DFT results

According to r²SCAN+rVV10, KCuIn2Se4 (Cmcm) has a magnetic moment of 0.00 μB/formula unit.
At the optB88-vdW level, CrSn2 (P6222) (remark: another spin order may be lower) shows a total magnetic moment per formula unit of 2.41 μB.
At the r²SCAN+rVV10 level, Cs$_{6}$AuSbPo (Imm2) shows a magnetic moment of 0.00 μB/formula unit.
At the r²SCAN level, Nb$_{3}$CoC$_{4}$ (Pm$\bar{3}$m) (remark: another spin order may be lower) shows a net magnetic moment of 1.21 μB/formula unit.
At the HSE06+D3(BJ) level, NpOI (P4/nmm) (remark: other calculations of this phase find no net moment) shows a total spin moment of 4.00 μB/formula unit.
At the r²SCAN level, tetragonal MnCuAs (P4/nmm) shows a total spin moment of 0.00 μB/formula unit.
According to r²SCAN+U, Cu3Fe3Sc5CrO15 (P31m) has a net moment per formula unit of 0.00 μB.
At the PBEsol+SOC level, V$_{2}$MoS$_{4}$Se$_{2}$ (P$\bar{6}$m2) (remark: another spin order may be lower) shows a net moment of 1.54 μB/formula unit.
At the r²SCAN+rVV10 level, Ga$_{2}$SnTe$_{4}$ (P4/n) shows a total spin moment per formula unit of 0.00 μB.
According to HSE, Pb$_{8}$Ti$_{7}$VO$_{24}$ (Pm$\bar{3}$m) has a magnetic moment per formula unit of 0.00 μB.
At the DFT-LDA level, Ca$_{2}$RuO$_{4}$ (Cmce) shows a total spin moment per formula unit of 0.97 μB.
At the r²SCAN+rVV10 level, Zr$_{2}$Bi$_{2}$H (P$\bar{4}$m2) shows a net magnetic moment of 0.00 μB/formula unit.